First-principles data

formula, symmetry, system, theory, remark, result
YHf2Ga9, P4/mmm, -, r2SCAN meta-GGA, -, plasma frequency 5.85 eV; rms Fermi velocity 8.55 ×10⁵ m/s; resistivity times mean free path 13.4 ×10⁻¹⁶ Ω m²; lowest plasma frequency 5.85 eV; highest plasma frequency 5.86 eV; resistivity times mean free path along best axis 13.2 ×10⁻¹⁶ Ω m²
Sr6YAl(BO3)6, R-3, Li on Sr's site, DD-RSH-CAM, further charges may be stable, transition level above valence band (0/-1) 2.50 eV; transition level below conduction band (0/-1) 6.39 eV